First-principles data

compound & space group & theory & result \\
\hline
ordered Sn0.25Si0.25Ge0.5 & Pmc2_1, No. 26 & PBEsol & unit-cell volume 197.1 Å³; number of atoms in the cell 8 \\
Co2SbO6 & P-31m & r²SCAN & unit-cell volume 84.76 Å³; number of formula units Z 1 \\
Os2Zr2Ba3O12 & P6_3/mmc, No. 194 & r²SCAN & unit-cell volume 560.5 Å³; number of atoms in the cell 38; volume per atom 14.75 Å³ \\
CdK4As2 & R-3m, No. 166 & PBEsol & unit-cell volume (hexagonal axes) 788.9 Å³; number of formula units Z 3 \\
Ga6CoO & P-1, No. 2 & r²SCAN & unit-cell volume (Z = 8) 1027 Å³ \\
V3Al3N8 & Pm, No. 6 & PBEsol & unit-cell volume (Z = 1) 164.3 Å³; volume per atom 11.73 Å³ \\
ReAc2O6 & P2_1/c, No. 14 & r²SCAN & unit-cell volume 289.8 Å³; number of atoms in the cell 18 \\
Zn6S5Te & C2, No. 5 & Stillinger-Weber (force field) & unit-cell volume 511.8 Å³; number of atoms in the cell 24 \\